Be4TeO7 in P6_3mc was studied in DFT (r2SCAN), where its density equals 4.20 g/cm³, its energy above competing phases equals -65 meV/atom and its cohesive energy equals 5.47 eV/atom. Experimentally, Be4TeO7 (cubic, F-43m) has a density of 4.2 g/cm³ (powder, measured density). Within DFT (r2SCAN), Y12MgFe6 in Im-3 is found to have a density of 4.90 g/cm³. silver was studied in DFT (r2SCAN), where its density equals 10.36 g/cm³, its cohesive energy equals 2.87 eV/atom and its states at Fermi level equals 0.259 per eV per atom. Measurements on it find a density of 10.5 g/cm³ (pure) and a cohesive energy of 284 kJ/mol. Within DFT (r2SCAN), SnGe2Si in P-4m2 is found to have a density of 4.90 g/cm³, an energy above competing phases of 71 meV/atom and a cohesive energy of 3.85 eV/atom. Within r2SCAN+rVV10, Cu2Mn2WTe6 in P-42_1m is found to have a density of 6.37 g/cm³, an energy above competing phases of 43 meV/atom and a cohesive energy of 3.74 eV/atom. Within r2SCAN+rVV10, a-Hf0.51Al0.49O0.99N0.51 (remark: a learned potential made the glass) is found to have a density of 7.10 g/cm³. IrPd12Pt12Cu7 in P4/mmm was studied in DFT (r2SCAN), where its density equals 15.40 g/cm³, its energy above competing phases equals 21 meV/atom, its cohesive energy equals 4.82 eV/atom and its states at Fermi level equals 0.96 per eV per atom. Within DFT (r2SCAN), LaMn2N3 in Immm is found to have a density of 6.80 g/cm³, a cohesive energy of 5.11 eV/atom and a states at Fermi level of 0.022 per eV per atom. Within r2SCAN+U, K3Mn2O8 in C2/m is found to have a density of 2.95 g/cm³. BiCuP2Te6 in R-3 was studied in r2SCAN+rVV10, where its density equals 5.94 g/cm³, its energy above competing phases equals 132 meV/atom and its cohesive energy equals 2.87 eV/atom. a-HfO2–Al2O3–ZrO2–SiO2 (46.6 mol% HfO2, 13.6 mol% Al2O3, 27.3 mol% ZrO2, 12.5 mol% SiO2) was studied in r2SCAN+rVV10 (remark: a learned potential made the glass), where its density equals 6.291 g/cm³, its Young's modulus equals 131.764 GPa, its mean coordination of the cations equals 5.652, its mean bond length equals 2.014 Å and its formation energy equals -3.501 eV/atom. Within optB86b-vdW, Pb2Se3 in C2/m is found to have a density of 7.43 g/cm³ and a states at Fermi level of 0.037 per eV per atom. Within r2SCAN+rVV10, In3AlAs4 in P-43m is found to have a density of 4.86 g/cm³, an energy above competing phases of 263 meV/atom, a cohesive energy of 3.15 eV/atom and a states at Fermi level of 0.00 per eV per atom. Within DFT (r2SCAN), BaVSe4 in P-1 is found to have a density of 5.33 g/cm³, an energy above competing phases of 5 meV/atom, a cohesive energy of 4.04 eV/atom and a states at Fermi level of 0.14 per eV per atom. a-Te75Sb25 was studied in r2SCAN+rVV10 (remark: a learned potential made the glass), where its density equals 5.91 g/cm³. a-Ta2O5–La2O3–Nb2O5 (51 mol% Ta2O5, 34 mol% La2O3, 15 mol% Nb2O5) was studied in r2SCAN+rVV10 (remark: a learned potential made the glass), where its density equals 6.916 g/cm³, its Young's modulus equals 85.159 GPa, its mean coordination of the cations equals 6.339, its mean bond length equals 2.191 Å and its formation energy equals -3.285 eV/atom.